r²SCAN run on La4SnCSb in Cmcm finished: cell volume V = 876.7 Å³, number of formula units Z = 4
GGA-PBEsol run on Na2Si2Se5 in Cmcm, orthorhombic finished: conventional cell volume (Z = 8) = 1896 Å³, volume per atom = 26.33 Å³
GGA-PBEsol run on beta-TaNO in P21/c, monoclinic finished: unit cell volume = 127.2 Å³, number of atoms in the cell = 12, volume per atom = 10.60 Å³
RPBE run on HfZrGeTiO8 in I-4, tetragonal finished: conventional cell volume (Z = 2) = 265.8 Å³, volume per atom = 11.08 Å³